- MgCo3(P2O7)2 in P21/c, no. 14: r²SCAN+U cell volume V (Z = 2) 470.8 Å³
- Rh3Co in Pm-3m, no. 221: r2SCAN (remark: doubtful) cell volume V (Z = 1) 53.29 Å³
- PbCdSn2Te4 in Pmmm, no. 47: r2SCAN cell volume V 254.5 Å³, number of formula units Z 1
- Tl3TaSe4 in P-43m: r2SCAN cell volume V 491.6 Å³, number of formula units Z 1
- Pb2SiGe3 in Cm, no. 8: LDA cell volume V 311.3 Å³, number of atoms in the cell 12
- Na2NiBr4 in Cmmm, no. 65: r²SCAN+U+rVV10 cell volume V (Z = 2) 374.5 Å³
- Cu3Au-type Ag3Au: r2SCAN cell volume V 69.22 Å³, number of formula units Z 1
- Ti4MoCo3 in P4/mmm, no. 123: r2SCAN cell volume V 109.0 Å³, number of atoms in the cell 8
- K3Ag3P2 in R-3m, no. 166: r2SCAN cell volume V (hexagonal axes, 24 atoms) 633.6 Å³
- AuSbTe in C2/c, no. 15: r²SCAN+rVV10 cell volume V (Z = 8) 652.6 Å³
- YTiN2 in C2/m: HISS cell volume V (8 atoms) 91.62 Å³, volume per atom 11.45 Å³
- BaLaCuS3 in Cmcm, no. 63: r2SCAN cell volume V (24 atoms) 605.0 Å³, volume per atom 25.21 Å³
- Cd4Zn2TeS5 in C2: r2SCAN cell volume V 593.1 Å³, number of formula units Z 2, volume per atom 24.71 Å³
- bcc Nb: GFN1-xTB (tight binding) cell volume V 38.10 Å³, number of atoms in the cell 2
- WSn3S3Se5 in P3m1, no. 156: LDA cell volume V 267.4 Å³, number of atoms in the cell 12
- YSc2Hf in R3m, no. 160: r2SCAN cell volume V (hexagonal axes, Z = 3) 312.6 Å³
- La4Ga3 in R-3: PBEsol cell volume V (hexagonal axes) 1104 Å³, number of formula units Z 6
- Y4Cu2ZnGa in R-3m: r2SCAN cell volume V (hexagonal axes, Z = 3) 525.3 Å³
- AsSe2 in C2/m, no. 12: rVV10 cell volume V (Z = 4) 317.9 Å³, volume per atom 26.50 Å³
- In8SeS5 in P2/m, no. 10: LDA cell volume V 679.3 Å³, number of formula units Z 2, volume per atom 24.26 Å³
- Mg2BN2Br in C2/c, no. 15: r²SCANh cell volume V (Z = 4) 368.6 Å³
- TiRu3B in Pm-3m, no. 221: LDA cell volume V 63.12 Å³, number of formula units Z 1, volume per atom 12.62 Å³
- Y6Ni3PtAg6 in P-6: SevenNet-0 (machine-learned potential) cell volume V (Z = 1) 336.9 Å³, volume per atom 21.06 Å³
- BaZn2O3 in Immm, no. 71: r2SCAN cell volume V (Z = 2) 159.4 Å³, volume per atom 13.28 Å³